Simulation summary

- GdH2Cl in R-3m: r2SCAN+rVV10 magnetic moment per atom 0.00 μ_B/atom
- Br2 Cl2 Cr1 Rb2 in I4/mmm, No. 139, (110)-layered antiferromagnetic order: HSEsol magnetic moment per atom 0.00 μ_B/atom
- As1 Co1 N1 Sr2 in P4/mmm, No. 123: r²SCAN magnetic moment per atom 0.00 μ_B/atom
- Fe1 Fr2 Te2 in Ibam, No. 72: r2SCAN+rVV10 magnetic moment per atom 0.00 μ_B/atom
- Zr4CoGa in P4/mcc: r²SCAN magnetic moment per atom 0.00 μ_B/atom
- As2 Te1 Zr2 in Immm, No. 71: r2SCAN+rVV10 magnetic moment per atom 0.00 μ_B/atom
- Ba4 Co1 Cu1 O6 in C2/m, No. 12: r2SCAN+rVV10 magnetic moment per atom 0.17 μ_B/atom
- Ba2 Cu1 Hg1 O5 Tl1 in I4mm, No. 107: r2SCAN+U magnetic moment per atom 0.00 μ_B/atom